PBEsol+DMFT run on WMo3S4Te4 (Pmm2, no. 25) finished: largest long-lived d-shell local moment in the paramagnetic state = 0.037 Bohr magnetons, maximum equal-time d-shell moment = 1.758 Bohr magnetons
PBEsol+DMFT run on Fe2CuCo2NiCdGa (Pmm2, no. 25), 1/1 SL finished: largest long-lived d-shell local moment in the paramagnetic state = 2.447 Bohr magnetons, maximum equal-time d-shell moment = 2.652 Bohr magnetons
PBEsol+DMFT run on MoC (Cmcm, no. 63) finished: largest long-lived d-shell local moment in the paramagnetic state = 0.036 Bohr magnetons, maximum equal-time d-shell moment = 1.722 Bohr magnetons, mass enhancement m*/m = 1.081
PBEsol+DMFT run on Nb2BiO6 (C2/m, no. 12) finished: largest long-lived d-shell local moment in the paramagnetic state = 0.286 Bohr magnetons, maximum equal-time d-shell moment = 1.413 Bohr magnetons, mass enhancement m*/m = 1.393
PBEsol+DMFT run on Y2Ru3Cu (R-3m, no. 166) finished: largest long-lived d-shell local moment in the paramagnetic state = 0.240 Bohr magnetons, maximum equal-time d-shell moment = 1.544 Bohr magnetons, mass enhancement m*/m = 1.264
PBEsol+DMFT run on TiCoPtAl (P4222) finished: largest long-lived d-shell local moment in the paramagnetic state = 0.480 Bohr magnetons, maximum equal-time d-shell moment = 1.598 Bohr magnetons, mass enhancement m*/m = 1.525
PBEsol+DMFT run on Hf2VS2Se4 (P3m1, no. 156) finished: largest long-lived d-shell local moment in the paramagnetic state = 1.149 Bohr magnetons, maximum equal-time d-shell moment = 2.014 Bohr magnetons, mass enhancement m*/m = 2.072
PBEsol+DMFT run on TiNbMoAl (P4mm) finished: largest long-lived d-shell local moment in the paramagnetic state = 0.102 Bohr magnetons, maximum equal-time d-shell moment = 1.746 Bohr magnetons, mass enhancement m*/m = 1.105
PBEsol+DMFT run on Mn2Ga3 (P-3m1, no. 164), -3.6% isotropic strain within the (0001) plane finished: largest long-lived d-shell local moment in the paramagnetic state = 1.567 Bohr magnetons, maximum equal-time d-shell moment = 2.429 Bohr magnetons, mass enhancement m*/m = 3.336
PBEsol+DMFT run on NbSn2S2Se4 (P3m1, no. 156) finished: largest long-lived d-shell local moment in the paramagnetic state = 0.359 Bohr magnetons, maximum equal-time d-shell moment = 1.728 Bohr magnetons, mass enhancement m*/m = 1.258
PBEsol+DMFT run on Pd9Ni2Au (P4/mmm, no. 123), at a pressure of 9 GPa finished: largest long-lived d-shell local moment in the paramagnetic state = 0.799 Bohr magnetons, maximum equal-time d-shell moment = 1.052 Bohr magnetons
PBEsol+DMFT run on Ta5Nb2 (I4/mmm, no. 139) finished: largest long-lived d-shell local moment in the paramagnetic state = 0.126 Bohr magnetons, maximum equal-time d-shell moment = 1.738 Bohr magnetons, mass enhancement m*/m = 1.035
PBEsol+DMFT run on YNi5Al2 (I4/mmm, no. 139) finished: largest long-lived d-shell local moment in the paramagnetic state = 0.061 Bohr magnetons, maximum equal-time d-shell moment = 1.004 Bohr magnetons, mass enhancement m*/m = 1.284
PBEsol+DMFT run on Mg2RuCu (P4/mmm, no. 123) finished: largest long-lived d-shell local moment in the paramagnetic state = 0.160 Bohr magnetons, maximum equal-time d-shell moment = 1.293 Bohr magnetons, mass enhancement m*/m = 1.235
PBEsol+DMFT run on Rh2AlInO8 (P-1, no. 2) finished: largest long-lived d-shell local moment in the paramagnetic state = 0.421 Bohr magnetons, maximum equal-time d-shell moment = 1.521 Bohr magnetons, mass enhancement m*/m = 1.246
PBEsol+DMFT run on Mn2Ir4TlAl (P4/mmm, no. 123) (remark: not the ground state) finished: largest long-lived d-shell local moment in the paramagnetic state = 3.722 Bohr magnetons, maximum equal-time d-shell moment = 3.856 Bohr magnetons
PBEsol+DMFT run on Ti2CrTa3C6 (P-1, no. 2), N_C (next to 2 Cr, 3 Ta and 1 Ti), substituted fraction x = 1/12 finished: largest long-lived d-shell local moment in the paramagnetic state = 1.310 Bohr magnetons, maximum equal-time d-shell moment = 2.249 Bohr magnetons
PBEsol+DMFT run on TiN (I4/mmm, no. 139) finished: largest long-lived d-shell local moment in the paramagnetic state = 0.076 Bohr magnetons, maximum equal-time d-shell moment = 1.427 Bohr magnetons, mass enhancement m*/m = 1.186
PBEsol+DMFT run on Zr4CrN5 (R-3m) finished: largest long-lived d-shell local moment in the paramagnetic state = 2.024 Bohr magnetons, maximum equal-time d-shell moment = 2.510 Bohr magnetons
PBEsol+DMFT run on W3Ti (Fm-3m, no. 225), lattice fixed to that of W3Mo finished: largest long-lived d-shell local moment in the paramagnetic state = 0.115 Bohr magnetons, maximum equal-time d-shell moment = 1.588 Bohr magnetons, mass enhancement m*/m = 1.047
PBEsol+DMFT run on Mg4MnPd5 (P4/mmm, no. 123) (remark: not the ground state) finished: largest long-lived d-shell local moment in the paramagnetic state = 3.944 Bohr magnetons, maximum equal-time d-shell moment = 4.018 Bohr magnetons
PBEsol+DMFT run on FeCoGa (P3m1, no. 156) finished: largest long-lived d-shell local moment in the paramagnetic state = 2.400 Bohr magnetons, maximum equal-time d-shell moment = 2.652 Bohr magnetons
PBEsol+DMFT run on Nb2CuSn (P4/mmm, no. 123) finished: largest long-lived d-shell local moment in the paramagnetic state = 0.082 Bohr magnetons, maximum equal-time d-shell moment = 1.729 Bohr magnetons, mass enhancement m*/m = 1.096
PBEsol+DMFT run on TcPt3O6 (Cmmm) finished: largest long-lived d-shell local moment in the paramagnetic state = 0.018 Bohr magnetons, maximum equal-time d-shell moment = 1.128 Bohr magnetons, mass enhancement m*/m = 1.015